Computed values

## Ag12Bi3Sn in P4/mmm, #123
TM results
volume: 19.3 Å³/atom

## PdAg4Au4 in I4/mmm
r²SCAN results
shear modulus: 35.1 GPa
Young's modulus: 96.7 GPa
Poisson ratio: 0.38
density: 14.4 g/cm³
hydrostatic bulk modulus: 134 GPa
universal anisotropy index: 1.1

## PtAuGa in Imm2, #44
r²SCAN results
resistivity times mean free path along worst axis: 19.4 ×10⁻¹⁶ Ω m²

## Ga4CO4 in Cmc21, #36, evaluated at temperature T = 300 K
r²SCAN results
lattice thermal conductivity: 19 W/(m K)
isotopically pure lattice thermal conductivity: 19 W/(m K)
lattice thermal conductivity in 100 nm grains: 7.8 W/(m K)
lattice thermal diffusivity: 8.5 mm²/s
isochoric heat capacity: 2.23 MJ/(m³ K)
heat capacity weighted anharmonic linewidth percent of frequency: 0.79

## HgZnSTe in I212121, #24, neutral Hg vacancy, supercell size: 32 atoms, reference: pure elements
DFT-LDA results
formation energy: 1.53 eV

## CaNi2Cu in R-3m, #166
r²SCAN results
remark: metallic, and in good metals electrons carry most of the heat
bulk over shear modulus: 2.31
longitudinal sound speed: 5.24 km/s
transverse sound speed: 2.74 km/s
mean sound speed: 3.07 km/s
Debye temperature: 374 K
minimum lattice thermal conductivity: 1.0 W/(m K)

## SmNiSi2 in Cmcm
r²SCAN results
shear modulus: 74.3 GPa
Young's modulus: 187 GPa
Poisson ratio: 0.26
density: 6.59 g/cm³
hydrostatic bulk modulus: 127 GPa
universal anisotropy index: 0.25

## KSr2NpCl8 in Pmmm, #47
r²SCAN+rVV10 results
magnetisation: 0.14 T

## CsRb2InAs2 in Ibam, #72
r²SCAN+rVV10 results
energy above hull: 27 meV/atom
cohesive energy: 2.45 eV/atom
density: 4.17 g/cm³

## Ga2Si2O7 in C2/m, #12
HSE results
calculated smallest direct gap: 5.740 eV

## RbLaNb6Cl18 in R3, #146
r²SCAN+rVV10 results
mean Bader basin volume (Rb): 27.5 Å³
mean Bader basin volume (La): 20.8 Å³
mean Bader basin volume (Nb): 13.7 Å³
mean Bader basin volume (Cl): 27.8 Å³

## C16H9ClF3N3O2 in Pc, #7
r²SCAN+rVV10 results
energy above hull: 353 meV/atom
cohesive energy: 5.20 eV/atom
density: 1.67 g/cm³